At the r2SCAN+rVV10 level, BiTeF in P3m1, trigonal shows a conventional cell volume (Z = 1) of 74.16 Å³ and a volume per atom of 24.72 Å³.